## NbTiSrBaO₆ (space group Pmmm)
GGA-PBEsol results
conventional cell volume: 127.4 Å³
number of formula units Z: 1
volume per atom: 12.74 Å³

## WPr₇Cs₂₄O₂₄ (space group Cm)
r2SCAN0 results
conventional cell volume (Z = 2): 3136 Å³
volume per atom: 28.00 Å³

## Cu₃CdMg₂O₆ (space group P3m1)
GGA-PBE results
conventional cell volume (Z = 1): 123.8 Å³

## InTl₂La₃Li₃ (space group P6̄2m)
r²SCAN results
conventional cell volume: 248.7 Å³
number of formula units Z: 1

## Zn₆CuO₇ (space group Imm2)
LDA results
remark: doubtful
conventional cell volume: 315.0 Å³
number of formula units Z: 2

## HgAg₂GeTeSSe₂ (space group P1)
PET-OMAD-S (machine-learned potential) results
conventional cell volume (8 atoms): 208.6 Å³
volume per atom: 26.07 Å³

## AlGa₂ScN₄ (space group P4̄2m)
GGA-PBE results
conventional cell volume: 97.66 Å³
number of formula units Z: 1

## Tl4TeO5 (space group P-1)
r2SCAN+rVV10 results
conventional cell volume (20 atoms): 360.6 Å³